Formula, Symmetry, Case, Functional, Result
ordered AlAs0.2Sb0.8, No. 160, +3% uniaxial strain along [1-100], mBJ, computed electronic band gap 0.86 eV
Sc2ZrCd2B4, No. 164, -, r²SCAN, bulk modulus B0 117 GPa
CaPd2Ag4, No. 139, -, r²SCAN, Ca-site Vzz 0.66 ×10²¹ V/m²; EFG asymmetry (Ca) 0.00; unsigned quadrupole coupling constant (QCC) of Ca 0.654 MHz; highest nuclear quadrupole resonance frequency of calcium 0.140 MHz; Pd-site Vzz -3.73 ×10²¹ V/m²; EFG asymmetry (Pd) 0.00
PbZnS2, No. 156, -, PET-MAD-S 1.6 (machine-learned potential), frequency of the lowest Γ-point optical mode (negative values denote imaginary frequencies) 29.64 cm⁻¹
Au2In, No. 36, -, GGA-PBEsol, frequency of the lowest Γ-point optical mode (negative values denote imaginary frequencies) 34.78 cm⁻¹
BiVO3F, P21/c, -, r²SCAN+U, bulk-to-shear modulus ratio 1.69; speed of longitudinal sound waves 4.17 km/s; vt 2.40 km/s; mean sound speed 2.66 km/s; θD 331 K; glass limit of κ_lat 0.87 W/(m K)
CaCuAl3, No. 107, -, r²SCAN, nearest-neighbour bond length d(Cu–Al) 2.43 Å; nearest-neighbour bond length d(Ca–Al) 3.15 Å
Ge2Te3, No. 5, -, r²SCAN+rVV10, magnetic moment 0.00 μ_B/atom
Ca2MgRh4Ge3, P-4m2, "(001) surface, ending in Ge over 2 Rh", r²SCAN, workfunction 4.95 eV
Rb2Hg(HF2)F4, No. 12, -, HSE, computed electronic band gap 2.37 eV
LiLaSiO4, No. 14, -, r²SCAN, average Bader charge of Li 0.91 e; average Bader charge of La 2.21 e; average Bader charge of Si 3.30 e; average Bader charge of O -1.60 e
CoNiInBi, No. 31, -, vdW-DF-C09, ΔHf 0.18 eV per atom